We ran r2SCAN+U on Li3Mg2O6U in C2/m and found that its cell volume V is 247.9 Å³, its number of atoms in the cell is 24 and its volume per atom is 10.33 Å³. We ran HSE on As2BaHf in C2/m and found that its conventional cell volume is 212.5 Å³, its number of formula units Z is 2 and its volume per atom is 26.56 Å³. We ran GGA-PBEsol on BeMg2SeTe2 in Cm and found that its cell volume is 649.7 Å³ and its number of atoms in the cell is 24. We ran r²SCAN on BaO6TeZr in P312 and found that its unit cell volume is 145.9 Å³ and its number of atoms in the cell is 9.